Computed values

C8H12 (C2/c), at 4 GPa by HISS => theoretical min. direct gap 7.997 eV, hole effective mass m_h* harmonically averaged over directions 3.867 mₑ